Formula; Symmetry; Method; Result
hexagonal AlTa₄C₂P; P6̄m2; r²SCAN; "field gradient Vzz (Al) -4.22 ×10²¹ V/m²; field gradient's asymmetry (Al) 0.00; quadrupole coupling size (Al) 15.0 MHz; highest NQR line (Al) 4.49 MHz; field gradient Vzz (C) 0.20 ×10²¹ V/m²; field gradient's asymmetry (C) 0.00"
YIrB4; Pbam; r²SCAN; "field gradient Vzz (Y) 1.31 ×10²¹ V/m²; field gradient's asymmetry (Y) 0.52"